NbSn2 (Fddd) by r²SCAN => bulk modulus 104 GPa
bismuthinite (bismuth(III) sulfide), V_{S} migration, ion charge: -2, path: the easiest by HSE06 on a learned potential's paths => migration barrier 0.53 eV
NbCoCuAl (F-43m) by r²SCAN => plasma frequency 0.70 eV, rms Fermi velocity 1.70 ×10⁵ m/s, resistivity times mean free path 194 ×10⁻¹⁶ Ω m²
LaMnSb₂ (No. 129) by r²SCAN+rVV10 => log moment slope with log volume 0.24, hydrostatic bulk modulus 65.7 GPa
AgCuInGaTe₄ (No. 82), F_{Te} by r²SCAN+rVV10 with HSE06 band edges => transition level above valence band (+1/-1) 0.52 eV, transition level below conduction band (+1/-1) 0.59 eV
Rb₃KCu₂F₉ (No. 164) by r²SCAN => hole mass (in the ab plane) 39 m_e
Ni₂FeSe₄ (No. 12) by r²SCAN => nearest neighbours (Ni–Se) 2.42 Å, nearest neighbours (Fe–Se) 2.50 Å
Ca₂MnAsO₆ (No. 11) by r²SCAN+U => Neel temperature 56 K, mean field temperature 99 K, Curie Weiss temperature -80 K, magnon bandwidth 14 meV, fastest magnon speed 6.9 km/s, slowest magnon speed 2.3 km/s
In₂CrS₄ (No. 74) by r²SCAN (remark: without LO-TO splitting) => top optical phonon 341 cm-1
AgInS₂ (AIS) (No. 166), neutral V_{Ag}, Ag-rich by r²SCAN => unrelaxed formation energy 0.62 eV
CaY₂MgAu₄ (No. 166) by r²SCAN => mean Bader charge (Ca) 1.37 e, mean Bader charge (Y) 1.76 e, mean Bader charge (Mg) 1.55 e, mean Bader charge (Au) -1.61 e
Mg2Pt3O8 (C2/m), at 300 K by r²SCAN => median free path (heat carriers) 130 nm, median speed (heat carriers) 2.9 km/s, median lifetime (heat carriers) 36 ps
Li₈P₂S (No. 71) by r²SCAN => energy of formation -0.95 eV/atom
TlSr₂BiO₆ (No. 12), (100) surface, another cut by r²SCAN (remark: may be polar) => surface energy 1.12 J/m2
K₂F₁₃ (No. 2) by r²SCAN => net moment 0.07 μB/atom
NbRh₅Zn₂ (No. 139) by r²SCAN => volume 13.9 Å³/atom
AlB2-type hafnium diboride, at 300 K by r²SCAN (remark: metallic, and in good metals electrons carry most of the heat; the lattice part leaves out scattering by electrons, so may be too high) => electronic thermal conductivity by Wiedemann Franz at 300 K 140 W/(m K), lattice thermal conductivity (a) 110 W/(m K), lattice thermal conductivity (b) 110 W/(m K), lattice thermal conductivity (c) 100 W/(m K); vs experiment: thermal conductivity = 104 W/(m K) (ceramic, 298 K, hot pressed, 95% dense)
Pd2N2F3 (C2/m) by r²SCAN+rVV10 => shear modulus 13.1 GPa, Young's modulus 34.6 GPa, Poisson ratio 0.32, density 4.68 g/cm³, hydrostatic bulk modulus 16.0 GPa, universal anisotropy index 17
CsMnScSe3 (Cmcm) by r²SCAN+rVV10 => band centre from the valence band top (filled shells, Se 4p) -2.13 eV
KYbSiS4 (P21) by r²SCAN (remark: without LO-TO splitting) => top optical phonon 547 cm-1
W₃MoTe₆Se₂ (No. 156), mobile electrons by HSE06 with spin–orbit coupling => Seebeck coefficient at 300 K (doping 1e+18 per cm³) -402 μV/K, Seebeck coefficient at 300 K (doping 1e+19 per cm³) -217 μV/K, Seebeck coefficient at 300 K (doping 1e+20 per cm³) -58 μV/K
Ba₂Pb₃O₈ (No. 12) by r²SCAN => shear modulus 28 GPa, Young's modulus 75 GPa
TeO₃ (tellurium trioxide) (No. 12), at 300 K by r²SCAN+rVV10 => frequency below which heat is carried (50%) 66 cm-1, frequency below which heat is carried (90%) 184 cm-1
Sr2Rh4Ga3Sn (P-4m2) by r²SCAN => absorption of a small sphere in water (400 to 700 nm) 24 μm²/μm³, absorption of a small sphere in water (700 to 1350 nm) 5.4 μm²/μm³
CsClO2 (Cmcm) by r²SCAN with spin–orbit coupling => r2SCAN gap with the coupling 2.85 eV
melt-quenched amorphous Si₃₀.₅La₃.₄O₆₆.₁ by r²SCAN (remark: a learned potential made the glass) => static dielectric constant 5.958
Cu₂Sb (dicopper antimonide) (No. 129) by PBEsol with spin–orbit coupling => resistivity at 300 K (a) 8.9 μΩ cm, resistivity at 300 K (c) 11 μΩ cm
X1-YSO, Mg_{Y}, site 4e at 0.03 0.13 0.23, in the growth that favours it most by r²SCAN with HSE06 band edges (remark: further charges may be stable) => formation energy with Fermi level at valence band top (charge +2) 0.63 eV, formation energy with Fermi level at valence band top (charge +1) 1.45 eV, formation energy with Fermi level at valence band top (charge 0) 2.09 eV, formation energy with Fermi level at valence band top (charge -1) 3.33 eV
KGaUBr₆ (No. 163) by r²SCAN+U => field gradient Vzz (K) 0.23 ×10²¹ V/m², field gradient's asymmetry (K) 0.00, quadrupole coupling size (K) 0.332 MHz, highest NQR line (K) 0.166 MHz, field gradient Vzz (Ga) 0.50 ×10²¹ V/m², field gradient's asymmetry (Ga) 0.00
ScHf₄In (No. 65) by r²SCAN => electrons per atom (filled shells, In 5p) 2.8, band centre from the Fermi level (filled shells, In 5p) -2.05 eV
LaNiZn (No. 189) by r²SCAN => highest phonon energy 25 meV
SnGe₃Te₄ (No. 31), V_{Ge}, site 4b at 0.25 0.28 0.48 by HSE (remark: By its imaginary polar vibration the perfect crystal would distort at 0 K, and these numbers are for the undistorted form) => transition level above valence band (0/-1) 0.00 eV, transition level below conduction band (0/-1) 0.74 eV, transition level above valence band (-1/-2) 0.00 eV, transition level below conduction band (-1/-2) 0.74 eV